With r²SCAN, we obtain for CaAl2Si6O16 (space group #1) a powder d of 0.16 pm/V, a largest d with pump and harmonic polarised alike of 0.32 pm/V and a Miller ratio of 0.072 pm/V.